[r2SCAN fit to orders, Monte Carlo] CsAgCoF5 (space group C2/c, monoclinic), transition: Néel: Néel temperature T_N from a fit to the energies of magnetic orderings = 57 K
[r2SCAN+U fit to orders, Monte Carlo] Rb2NiMnCl6 (space group P4/mmm, tetragonal): Néel temperature T_N from a fit to the energies of magnetic orderings = 212 K
[r2SCAN fit to orders, Monte Carlo] CoRh2Se4 (space group Fd-3m, cubic), transition: Néel: Néel temperature T_N from a fit to the energies of magnetic orderings = 341 K
[r2SCAN fit to orders, Monte Carlo] BaFe2O2S2 (space group Pmna, orthorhombic), transition: Néel: Néel temperature T_N from a fit to the energies of magnetic orderings = 760 K
[r2SCAN+rVV10 fit to orders, Monte Carlo] Ba3Mn2Cd4Sb6 (space group C2/m), transition: Néel: Néel temperature T_N from a fit to the energies of magnetic orderings = 64 K
[r2SCAN+U fit to orders, Monte Carlo] RbCoF4 (space group P21/c): Néel temperature T_N from a fit to the energies of magnetic orderings = 176 K
[r2SCAN+U fit to orders, Monte Carlo] RbNiFeF6 (space group Pmmm, orthorhombic): Néel temperature T_N from a fit to the energies of magnetic orderings = 265 K
[r2SCAN+U fit to orders, Monte Carlo] CoF3 (space group Pnma): Néel temperature T_N from a fit to the energies of magnetic orderings = 400 K [measured: CoF3 (rhombohedral): Néel temperature = 460 K (G-type)]